DFT results

At the r2SCAN+rVV10 level, Rb2MgIBr3 (Immm) shows a mean Bader charge (Rb) of 0.86 e, a mean Bader charge (Mg) of 1.71 e, a mean Bader charge (I) of -0.83 e and a mean Bader charge (Br) of -0.87 e. According to r2SCAN+rVV10, RbBiSiS4 (P2_1/c) has a mean electron mass of 0.61 m_e. At the HSE06+SOC level, electrons in Ba4Sn3O10 (I4/mmm) shows a Seebeck coefficient at 600 K (doping 1e+18 per cm³) of -457 μV/K, a Seebeck coefficient at 600 K (doping 1e+19 per cm³) of -263 μV/K and a Seebeck coefficient at 600 K (doping 1e+20 per cm³) of -95 μV/K. According to r2SCAN with HSE06 band edges, O-site Cl in Li2Mg2P3O9N (P2_13) (12b site (0.01, 0.89, 0.21), in equilibrium with the compound's decomposition products) has a formation energy with Fermi level in mid gap of 1.97 eV. According to r2SCAN+rVV10, monolayer WSSe (Se side down) on Os(10-10) has a unrelaxed work of separation of 1.459 J/m², a spacing of 2.422 Å, a work function of the contact of 5.137 eV and a change of vacuum level on adding the sheet of -0.160 eV. At the r2SCAN meta-GGA level, SrCa7 (Fm-3m) shows an electrons outside the atoms per formula unit of 0.61. According to r2SCAN with HSE06 band edges, S-site N in CuScHfS4 (Imma) (Wyck. 8h, x/a = 0, y/b = 0.01, z/c = 0.25, allowed chemical potentials that minimize the defect's E_f) has a formation energy with Fermi level at valence band top (charge 0) of 1.80 eV and a formation energy with Fermi level at valence band top (charge -1) of 1.82 eV. According to r2SCAN meta-GGA, LaYCu3 (Cmcm) has an elastic constant (C44) of 17.9 GPa, an elastic constant (C55) of 21.1 GPa and an elastic constant (C66) of 11.7 GPa. According to HSE06 hybrid DFT, a complex of B-site Mg and B-site Mg in h-BN (remark: Mg_B–Mg_B can rearrange into a lower defect) has a metastable transition level above valence band (0/-1) of 3.06 eV, a metastable transition level below conduction band (0/-1) of 2.50 eV, a metastable transition level above valence band (-1/-2) of 2.94 eV and a metastable transition level below conduction band (-1/-2) of 2.61 eV. At the r2SCAN meta-GGA level, TaRhGa (P63/mmc) shows a field gradient Vzz (Ga) of 4.67 ×10²¹ V/m², a field gradient's asymmetry (Ga) of 0.00, a quadrupole coupling size (Ga) of 19.3 MHz and a highest NQR line (Ga) of 9.65 MHz. According to r2SCAN+SOC, RbAgCeF6 (P312) has a valence spin splitting of 28 meV and a conduction spin splitting of 1 meV. At the r2SCAN meta-GGA level, Sc3Rh2 (P4/mmm) shows a unscreened plasma energy of free electrons of 3.36 eV, a least unscreened plasma energy over polarisations of 2.53 eV, a lowest plasmon of 11.57 eV, a plasmonic quality −ε1/ε2 at 633 nm of 0.30, a sunlight absorbed by an opaque piece of 43 % and a daylight through a 10 nm film of 41 %.